DFT results

Compound & Symmetry & Case & Method & Remark & Result \\
\hline
HgCd3Se4 & P-43m & - & r2SCAN + spin-orbit coupling & The undoped crystal's own electrons and holes change the coefficient by 10 μV/K or more up to 10¹⁸ per cm³ at 600 K and up to 10¹⁹ at 900 K, and the second set's often at heavier doping and lower temperature too. Those values, of which some even have their sign reversed, hang on the gap, and on giving electrons and holes the same relaxation time. r2SCAN usually makes a gap too narrow. HSE06 gives these bands a gap of 0.94 eV & undoped Seebeck coefficient with scattering by density of states (300 K) -800 μV/K; undoped Seebeck coefficient with scattering by density of states (600 K) -381 μV/K; undoped Seebeck coefficient with scattering by density of states (900 K) -243 μV/K \\
orthorhombic Ag3Au5Al6 & Amm2 & at 2.5 GPa & r2SCAN & - & volume 16.1 Å³/atom \\
Ba3In4O9 & R32 & - & r2SCAN & - & energy of formation -2.24 eV/atom \\
1L-HfS3/1L-MoSTe & - & - & r2SCAN+rVV10 with HSE06 band edges & unreliable, as it has next to no gap; this method failed a lab check: barrier for holes & hole barrier from the lower sheet into the upper 1.520 eV \\
monoclinic Sr2PdIn3 & Cm & - & r2SCAN & - & resistivity times mean free path along worst axis 58.2 ×10⁻¹⁶ Ω m² \\
orthorhombic HfZrCoNi & Amm2 & +1% biaxial strain in the (001) plane & PBEsol & - & lowest optical phonon at the zone centre (negative if imaginary) 112.8 cm⁻¹ \\
Nb6PtGa & Pm-3 & - & r2SCAN & metallic, and in good metals electrons carry most of the heat & bulk over shear modulus 2.40; longitudinal sound speed 5.53 km/s; transverse sound speed 2.87 km/s; mean sound speed 3.21 km/s; Debye temperature 370 K; minimum lattice thermal conductivity 0.94 W/(m K) \\
cubic TaSTe & F-43m & - & AM05 & - & density of states within about 0.4 eV of the Fermi level 0.651 states/eV per atom \\
Rh3Se8/Ge (100) Schottky contact & - & - & r2SCAN & - & interface energy 0.56 J/m² \\
triclinic Na4SiO4 & P-1 & - & r2SCAN & - & rms displacement at 298 K (O, a) 0.099 Å; rms displacement at 298 K (O, b) 0.098 Å; rms displacement at 298 K (O, c) 0.101 Å \\
orthorhombic Na3Eu2(BO3)3 & Amm2 & - & r2SCAN shifted to the HSE06 gap & - & refractive index at long wavelengths 1.75; electronic permittivity 3.05; refractive index at 589 nm 1.80; birefringence at long wavelengths 0.099; birefringence at 589 nm 0.160; Abbe number 14 \\
monoclinic LiEuAsS3 & P2_1/c & - & r2SCAN & - & bulk modulus 37 GPa \\